Calculations on melt-quenched amorphous 69.9SnO2–9.3In2O3–10.9SiO2–9.8WO3 (mol%) with r²SCAN+rVV10 (remark: a learned potential made the glass) yield a mean Born charge (In) of 3.51 e, a mean Born charge (O) of -2.05 e, a mean Born charge (Si) of 3.52 e, a mean Born charge (Sn) of 4.13 e and a mean Born charge (W) of 5.63 e.
With r²SCAN+rVV10, we obtain for melt-quenched amorphous 85.2Ta2O5–14.8ZrO2 (mol%) (remark: a learned potential made the glass) a mean Born charge (O) of -2.53 e, a mean Born charge (Ta) of 6.28 e and a mean Born charge (Zr) of 5.51 e.
Calculations on amorphous B52P22Al18Li8 oxide with r²SCAN+rVV10 (remark: a learned potential made the glass) yield a mean Born charge (Al) of 2.82 e, a mean Born charge (B) of 2.24 e, a mean Born charge (Li) of 1.10 e, a mean Born charge (O) of -1.53 e and a mean Born charge (P) of 3.43 e.
Calculations on melt-quenched amorphous 34.2Al2O3–33.6SiO2–32.2ZrO2 (mol%) with r²SCAN+rVV10 (remark: a learned potential made the glass) yield a mean Born charge (Al) of 2.87 e, a mean Born charge (O) of -1.95 e, a mean Born charge (Si) of 3.32 e and a mean Born charge (Zr) of 4.59 e.
Calculations on melt-quenched amorphous 76.9ZnO–20.5SnO2–2.6In2O3 (mol%) with r²SCAN+rVV10 (remark: a learned potential made the glass) yield a mean Born charge (In) of 3.18 e, a mean Born charge (O) of -2.07 e, a mean Born charge (Sn) of 3.88 e and a mean Born charge (Zn) of 2.12 e.
With r²SCAN+rVV10, we obtain for melt-quenched amorphous Hf0.6La0.4O1.377N0.282 (remark: a learned potential made the glass) a mean Born charge (Hf) of 4.68 e, a mean Born charge (La) of 4.25 e, a mean Born charge (N) of -3.20 e and a mean Born charge (O) of -2.63 e.
With r²SCAN+rVV10, we obtain for melt-quenched amorphous Si0.78Al0.22O0.515N0.916 (remark: a learned potential made the glass) a mean Born charge (Al) of 2.79 e, a mean Born charge (N) of -2.31 e, a mean Born charge (O) of -1.95 e and a mean Born charge (Si) of 3.23 e.
With r²SCAN+rVV10, we obtain for amorphous Si47Te53 (remark: a learned potential made the glass) a mean Born charge (Si) of 1.20 e and a mean Born charge (Te) of -1.06 e.
Calculations on amorphous H32N31Si30B7 at 2.419 g/cm³ with r²SCAN+rVV10 (remark: a learned potential made the glass) yield a mean Born charge (B) of 1.58 e, a mean Born charge (H) of -0.44 e, a mean Born charge (N) of -2.48 e and a mean Born charge (Si) of 2.66 e.
Calculations on melt-quenched amorphous 58.9Al2O3–28P2O5–13.1SiO2 (mol%) with r²SCAN+rVV10 (remark: a learned potential made the glass) yield a mean Born charge (Al) of 2.84 e, a mean Born charge (O) of -1.67 e, a mean Born charge (P) of 3.51 e and a mean Born charge (Si) of 3.20 e.
Calculations on amorphous Sb33Ge14Te53 with r²SCAN+rVV10 (remark: a learned potential made the glass) yield a mean Born charge (Ge) of 2.31 e, a mean Born charge (Sb) of 2.87 e and a mean Born charge (Te) of -2.38 e.